First-principles data

Formula; Space group; Theory; Unit cell volume [Å³]; Number of formula units Z
LuSc₃Nb₄Si₄; I4mm, no. 107; r2SCAN meta-GGA; 453.1; 2